Computed values

At the r²SCAN+rVV10 with HSE06 band edges level, SrO (100) on top of rhombohedral GeTe (112̄0) shows a conduction offset (film less substrate) of 3.45 eV. At the HSE06 level, I-42d CdGeAs2(101) on I-42d AgAlSe2(101), fit 2 (remark: this method missed its lab check) shows a conduction offset (film less substrate) of -1.25 eV. In experiments on the interface of GaSb with AlSb, the conduction band offset is 0.5 eV (AlSb's edge is the higher, superlattice). At the r²SCAN+rVV10 level, AlSb (110) on top of GaSb (110) (remark: this method missed its lab check) shows a conduction offset (film less substrate) of 0.56 eV. According to r²SCAN+rVV10, cubic CdSe (100) on top of AlSb (100), coincidence cell 2 (remark: this method missed its lab check) has a conduction offset (film less substrate) of -1.11 eV.